Simulation summary

| crystal | symmetry | system | functional | single-atom nickel binding energy in the host [eV] | effective volume of one added nickel atom [Å^3] | net spin moment change of the simulation cell after inserting one nickel atom [μB] |
|---|---|---|---|---|---|---|
| Mg2C3 (dimagnesium tricarbide) | C2/m | interstitial nickel atom | r2SCAN | -2.39 | 18.4 | 0.00 |